{"compound": "Cd(H2PO3)2·H2O(010)", "space_group": "P-1", "system": "H-terminated, with O beneath, from the bulk band edges", "method": "r2SCAN+rVV10", "surface electron affinity [eV]": 2.07}
{"compound": "CoVO4(100)", "space_group": "C2/m", "system": "11.0 Å thin film", "method": "HSE06", "surface electron affinity [eV]": 6.58}
{"compound": "alpha-HGaO2(010)", "system": "7.4 Å thin film", "method": "TASK", "surface electron affinity [eV]": 2.42}
{"compound": "In2Si2O7(010)", "space_group": "C2/m", "system": "In-terminated, with 2 O beneath, from the bulk band edges", "method": "r2SCAN", "surface electron affinity [eV]": 3.48}
{"compound": "ordered SrTe0.75Se0.25(010)", "space_group": "P2/c", "system": "Sr2TeSe-terminated, with Sr2Te2 beneath, from the bulk band edges", "method": "HSE06", "surface electron affinity [eV]": 2.25}
{"compound": "NiIrF6(0001)", "space_group": "P-31c", "system": "Ni-terminated, with 3 F beneath, from the bulk band edges", "method": "r2SCAN", "surface electron affinity [eV]": 7.58}
{"compound": "Mg2B2O5", "space_group": "P-1", "system": "(10-1) surface, ending in O over Mg, from the bulk band edges", "method": "HSE06", "surface electron affinity [eV]": 0.30}
{"compound": "Mg3Ta6O11(10-10)", "space_group": "P-3m1", "system": "terminated by a half-occupied layer of O, with MgO beneath, from the bulk band edges", "method": "HSE06", "surface electron affinity [eV]": 2.82}
{"compound": "SiS2", "system": "nanosheet, bilayer, one layer rotated by 180°, S over deeper-lying S", "method": "HSE06+D3", "electron affinity [eV]": 4.77}
{"compound": "SrCuPS4(112)", "space_group": "I-4", "system": "S-terminated, with SrCuP beneath, from the bulk band edges", "method": "HSE06", "surface electron affinity [eV]": 3.10}
{"compound": "Hf3TiS5Se3", "space_group": "Cm", "system": "nanosheet, 1-layer-thick film", "method": "rVV10", "surface electron affinity [eV]": 5.43}
{"compound": "Ba4PbAt4", "system": "(001) film, about 11 Å thick (on the ordered crystal's own axes), with Br for the outermost At", "method": "HSE06", "electron affinity [eV]": 1.99}
{"compound": "CdSiN2(110)", "space_group": "I-42d", "system": "N-terminated, with CdSi beneath, from the bulk band edges", "method": "HSE06", "surface electron affinity [eV]": 3.41}
{"compound": "Ba(NO3)Cl(100)", "space_group": "Pnma", "system": "Ba-terminated, with O beneath, from the bulk band edges", "method": "r2SCAN", "surface electron affinity [eV]": 3.97}
{"compound": "Tl2PtCl6(111)", "space_group": "Fm-3m", "system": "11.2 Å thin film", "method": "HSE12s", "surface electron affinity [eV]": 4.53}
{"compound": "2-MnP4(010)", "space_group": "P-1", "system": "P-terminated, with P and Mn beneath, from the bulk band edges", "method": "r2SCAN", "surface electron affinity [eV]": 4.78}
{"compound": "Bi3Sb3S4Te5", "space_group": "P1", "system": "nanosheet, 1-layer-thick film", "method": "rVV10", "remark": "doubtful", "surface electron affinity [eV]": 4.58}
{"compound": "β-MgSO4(110)", "system": "O-terminated, with O beneath, from the bulk band edges", "method": "r2SCAN", "surface electron affinity [eV]": 2.00}
{"compound": "ordered Mg0.125Zn0.875O(021)", "space_group": "Cm", "system": "Zn4O4-terminated, with MgZn3O4 beneath, from the bulk band edges", "method": "HSE06", "surface electron affinity [eV]": 4.24}
{"compound": "wurtzite-stannite Cu2HgSiS4(120)", "system": "Si-terminated, with CuS beneath, from the bulk band edges", "method": "r2SCAN", "surface electron affinity [eV]": 4.61}
{"compound": "diopside-type CaMgGe2O6(010)", "system": "MgO2-terminated, with CaO2 beneath, from the bulk band edges", "method": "HSE06", "surface electron affinity [eV]": 2.93}
{"compound": "Ca2P2Se6", "space_group": "P21/c", "system": "(011) surface, ending in CaSe over Se, from the bulk band edges", "method": "HSE06", "surface electron affinity [eV]": 2.91}
{"compound": "wolframite-type ScTaO4(011)", "system": "O-terminated, with Sc beneath, from the bulk band edges", "method": "HSE06", "surface electron affinity [eV]": 1.30}
{"compound": "Cd2HgTe3", "space_group": "Pmn21", "system": "(010) surface, 13.8 Å film", "method": "mBEEF", "surface electron affinity [eV]": 4.31}